Computed values

* HgInPS in R3m: RPA@r2SCAN heat of formation -0.3 eV/atom
* K1 Mn1 O9 P3 in P-6c2, no. 188: r2SCAN+U heat of formation -2.5 eV/atom
* Al1 Cu2 Ti1 in P63/mmc, no. 194: r²SCAN heat of formation -0.3 eV/atom
* Remeika phase La3Co4Sn13: r²SCAN heat of formation -0.3 eV/atom
* Be1 Cd2 Mg1 S2 Se2 in Pm, no. 6: r²SCAN heat of formation -1.0 eV/atom
* Ga1 Ir1 Mn1 Pt1 in I-4m2, no. 119: r²SCAN heat of formation -0.6 eV/atom
* Mg1 S3 Zn2 in P-3m1, no. 164: r²SCAN heat of formation -1.0 eV/atom
* As1 Ca2 Cd2 Cl1 S2 in Imm2, no. 44: OFR2 (remark: doubtful: it includes the strain energy of another functional's geometry) heat of formation -1.3 eV/atom
* B3 C4 La4 in P2/m, no. 10: r²SCAN heat of formation -0.4 eV/atom
* Cd3SnTe3S in Cm: GGA-PBEsol heat of formation -0.3 eV/atom
* C35H24Cu2N2O14 in P-1, no. 2: r2SCAN+rVV10 heat of formation -0.4 eV/atom
* Bi2 Se5 Sn2 in P-3m1, no. 164: r2SCAN+rVV10 heat of formation -0.4 eV/atom
* Lu5 O12 Re2 in C2/m, no. 12: r²SCAN heat of formation -3.1 eV/atom
* Cu1 Mg4 Rh3 in R-3m, no. 166: BEEF-vdW heat of formation -0.4 eV/atom
* Hf1 La3 N4 in Pmn21, no. 31: r²SCAN heat of formation -1.6 eV/atom
* Ru2AgGe in Fm-3m: r²SCAN heat of formation 0.3 eV/atom